DFT results

Within PET-OMat-S (machine-learned potential), MnS₄Sc₃ in #221 is found to have a cell volume of 140.9 Å³ and a number of atoms in the cell of 8. Within DFT (PBEsol), cubic double perovskite barium magnesium tungstate is found to have a conventional cell volume (Z = 4) of 525.9 Å³. HNi₂O₆Te in #1 was studied in r2SCAN+U, where its cell volume V (10 atoms) equals 103.7 Å³. MoP₃TaW in #38 was studied in PET-MAD-S 1.6 (machine-learned potential), where its cell volume (12 atoms) equals 178.6 Å³ and its volume per atom equals 14.88 Å³. Within r2SCAN meta-GGA, Hf₃Pt₅ in #55 is found to have a unit cell volume (16 atoms) of 279.1 Å³. Pb₄S₃Se₂Sn in #44 was studied in DFT-LDA, where its volume of the conventional unit cell (20 atoms) equals 515.1 Å³ and its volume per atom equals 25.75 Å³. Pd₂VZn in #123 was studied in HSE06 hybrid DFT, where its unit cell volume equals 55.67 Å³ and its number of atoms in the cell equals 4. Hf4GaAlN2 in Amm2 was studied in DFT (PBEsol), where its conventional cell volume (16 atoms) equals 243.4 Å³ and its volume per atom equals 15.21 Å³. Within SevenNet-0 (machine-learned potential), Bi2InGaO6 in R3 is found to have a unit cell volume (hexagonal axes, 30 atoms) of 424.9 Å³. Ge6SSe3Te2 in Cm was studied in DFT (PBEsol), where its cell volume (24 atoms) equals 552.0 Å³ and its volume per atom equals 23.00 Å³. Within vdW-DF3-opt2, AgF₂Li in #51 is found to have a volume of the unit cell of 106.2 Å³ and a number of atoms in the cell of 8. Within r2SCAN+rVV10, Ag₂GeS₃ in #36 is found to have a volume of the conventional unit cell (24 atoms) of 526.6 Å³. Within r2SCAN meta-GGA, Pd₅Zr₃ in #123 is found to have a conventional cell volume of 140.5 Å³ and a number of formula units Z of 1. AlGaSc₂ in #225 was studied in DFT (PBEsol), where its unit cell volume equals 295.0 Å³, its number of formula units Z equals 4 and its volume per atom equals 18.44 Å³. Within r2SCAN meta-GGA, HfO₆Sn₂ in #162 is found to have a unit-cell volume (9 atoms) of 108.8 Å³. CoNi₉Pt₂ in #123 was studied in MACE-MPA-0 (machine-learned potential), where its unit cell volume equals 141.8 Å³, its number of atoms in the cell equals 12 and its volume per atom equals 11.81 Å³. Cu₂La in #191 was studied in DFT (PBEsol), where its conventional cell volume (Z = 1) equals 59.68 Å³. Within r2SCAN meta-GGA, ordered W₀.₅Mo₀.₅N₂ in #187 is found to have a unit cell volume (6 atoms) of 56.82 Å³. GdAgS2 in I41md was studied in r2SCAN meta-GGA, where its volume of the unit cell equals 359.4 Å³ and its number of atoms in the cell equals 16. Within r2SCAN meta-GGA, AlGa₅N₂Sb₄ in #156 is found to have a cell volume V of 274.9 Å³ and a number of formula units Z of 1. Within r2SCAN meta-GGA, BiIrZr in #216 is found to have a unit cell volume (12 atoms) of 267.5 Å³. CoFe₃ in #123 was studied in r2SCAN meta-GGA, where its unit-cell volume (Z = 1) equals 45.84 Å³. Within HISS+SOC, Ag₂HgS₄Si in #121 is found to have a conventional cell volume of 355.8 Å³ and a number of atoms in the cell of 16. Within r2SCAN+U, Hf₂NiO₅ in #2 is found to have a cell volume V of 702.7 Å³ and a number of formula units Z of 8.